- cubic In5 Se8 Zn1 in F-43m: r2SCAN+rVV10 band centre from the Fermi level (filled shells, Se 4p) -3.95 eV